First-principles data

At the r²SCAN+rVV10 level, Na3ErBr6 (space group P21/c) shows a unit-cell volume of 566.0 Å³ and a number of atoms in the cell of 20.
At the r2SCAN meta-GGA level, trigonal Ca3O2(CN2) (space group P-3m1) shows a unit-cell volume of 110.8 Å³, a number of formula units Z of 1 and a volume per atom of 13.85 Å³.